According to DFT-PBEsol, TaHg$_{3}$ (space group #187) has a unit cell volume (4 atoms) of 79.45 Å³. At the SevenNet-0 (machine-learned potential) level, SrCuAsF (space group #129) shows a unit cell volume (Z = 2) of 148.9 Å³ and a volume per atom of 18.62 Å³. At the PET-OMat-S (machine-learned potential) level, Fe$_{6}$InPb$_{5}$ (space group #44) shows a unit cell volume of 474.9 Å³ and a number of formula units Z of 2. At the r²SCAN+rVV10 level, RbAgZrSe$_{2}$S (space group #11) shows a unit cell volume (Z = 2) of 307.1 Å³. According to DFT-PBEsol, NbFeSb (space group #216) has a unit cell volume of 204.2 Å³, a number of atoms in the cell of 12 and a volume per atom of 17.02 Å³. According to DFT-r2SCAN, Au2Bi (space group Fd-3m) has a unit cell volume of 517.8 Å³ and a number of formula units Z of 8. At the BEEF-vdW level, HgZn$_{3}$S$_{2}$Se$_{2}$ (space group #25) shows a unit cell volume (8 atoms) of 191.6 Å³. At the SevenNet-0 (machine-learned potential) level, CrRh$_{4}$ (space group #87) shows a unit cell volume of 138.4 Å³ and a number of formula units Z of 2.